{"compound": "Li2In3Sn3", "space_group": "No. 44", "system": "start: r²SCAN", "method": "G₀W₀@r2SCAN", "lifetime of electrons at 2 eV by G0W0 [fs]": 12.2, "inelastic mean free path of electrons at 2 eV by G0W0 [nm]": 7.1, "lifetime of holes at 2 eV by G0W0 [fs]": 3.5, "inelastic mean free path of holes at 2 eV by G0W0 [nm]": 2.1, "inelastic mean free path of electrons at 5 eV by G0W0 [nm]": 2.2}
{"compound": "Hf3GeN", "space_group": "No. 63", "method": "G₀W₀@r2SCAN", "lifetime of electrons at 2 eV by G0W0 [fs]": 8.9, "inelastic mean free path of electrons at 2 eV by G0W0 [nm]": 3.9, "inelastic mean free path of electrons at 5 eV by G0W0 [nm]": 0.7, "lifetime of holes at 2 eV by G0W0 [fs]": 5.0, "inelastic mean free path of holes at 2 eV by G0W0 [nm]": 1.3}
{"compound": "PtAl4", "space_group": "No. 12", "system": "start: r²SCAN", "method": "G₀W₀@r2SCAN", "lifetime of electrons at 2 eV by G0W0 [fs]": 15.2, "inelastic mean free path of electrons at 2 eV by G0W0 [nm]": 9.7, "lifetime of holes at 2 eV by G0W0 [fs]": 18.0, "inelastic mean free path of holes at 2 eV by G0W0 [nm]": 12.5, "inelastic mean free path of electrons at 5 eV by G0W0 [nm]": 2.2}
{"compound": "FeB-type TiSi", "space_group": "No. 62", "method": "G₀W₀@r2SCAN", "lifetime of electrons at 2 eV by G0W0 [fs]": 6.1, "inelastic mean free path of electrons at 2 eV by G0W0 [nm]": 1.11, "inelastic mean free path of electrons at 5 eV by G0W0 [nm]": 0.5, "lifetime of holes at 2 eV by G0W0 [fs]": 7.6, "inelastic mean free path of holes at 2 eV by G0W0 [nm]": 2.1}
{"compound": "Ba4Pt", "space_group": "R-3m", "system": "start: r²SCAN", "method": "G₀W₀@r2SCAN", "lifetime of electrons at 2 eV by G0W0 [fs]": 2.5, "inelastic mean free path of electrons at 2 eV by G0W0 [nm]": 0.5, "lifetime of holes at 2 eV by G0W0 [fs]": 1.8, "inelastic mean free path of holes at 2 eV by G0W0 [nm]": 0.6, "inelastic mean free path of electrons at 5 eV by G0W0 [nm]": 0.3}